| Compound | Space group | Theory | Result |
|---|---|---|---|
| Mg3Tb | Fm-3m | r2SCAN meta-GGA | cell volume (Z = 4) 388.5 Å³; volume per atom 24.28 Å³ |
| ordered HgSe0.75S0.25 | P-43m | DFT (PBEsol) | unit cell volume (8 atoms) 224.1 Å³ |